LuCl3 (Pmmn) by optPBE-vdW -> cell volume V 220.3 Å³, number of atoms in the cell 8, volume per atom 27.53 Å³
Sr₄Ni₃PtIn₄ (Pm, monoclinic) by r2SCAN -> cell volume V (12 atoms) 283.2 Å³
FeAuSi2 (Pmn21) by PET-OMat-S (machine-learned potential) -> cell volume V 114.1 Å³, number of formula units Z 2
B2 MnRh by PET-OMat-S (machine-learned potential) -> cell volume V 27.80 Å³, number of atoms in the cell 2, volume per atom 13.90 Å³
Ga₄PAs₃ (R3m, rhombohedral) by PBEsol -> cell volume V (hexagonal axes) 528.1 Å³, number of formula units Z 3
Pt₄Ni₃PdSi₈ (Pm, monoclinic) by PET-OMat-S (machine-learned potential) -> cell volume V (Z = 1) 226.2 Å³
AuSn (P6/mmm, hexagonal) by vdW-DF2 -> cell volume V (Z = 3) 174.5 Å³
In₇P₃Bi₂Sb₂ (R3m, rhombohedral) by r2SCAN -> cell volume V (hexagonal axes) 1337 Å³, number of atoms in the cell 42